* hexagonal WB4 (tungsten tetraboride) (space group P63/mmc): r2SCAN unit-cell parameter a 2.950 angstrom, unit cell dimension c 10.95 angstrom
* trigonal Hg3Mg2S8Zn3 (space group P3m1): r2SCAN unit-cell parameter a 3.987 angstrom, unit cell dimension c 26.36 angstrom, calculated density 5.048 g/cm3, average nearest-neighbor distance 2.420 angstrom
* rock-salt magnesium selenide (space group Fm-3m), Sb dopant on a Mg site, 1/27 substitution: r2SCAN unit-cell parameter a 5.503 angstrom, avg. dopant–NN distance (6 neighbors) 2.864 angstrom, relative change in volume per atom 1.641 %
* ThSi2-type barium digermanide: SCAN unit-cell parameter a 4.775 angstrom, unit cell dimension c 14.784 angstrom [lab value: a = 4.755, c = 14.73 Å (alpha-ThSi2 type, high-pressure phase, X-ray diffraction)]